Computed values

formula & symmetry & method & CIE 1976 lightness & CIE a* & yellowness (b*) & chroma in the CIE L*a*b* colour space \\
\hline
La$_6$Rh$_2$IrTe$_3$ & #12 & r²SCAN+rVV10 & 69 & 1 & -6 & 6 \\
CaLaPd$_2$Pt$_6$B$_2$ & #191 & DFT-r2SCAN & 80 & 0.00 & 2 & 2 \\
NiRu$_5$Al$_6$ & #71 & DFT-r2SCAN & 69 & 1 & -1 & 2 \\
SrGa$_2$Sn & #62 & DFT-r2SCAN & 82 & 2 & 3 & 3 \\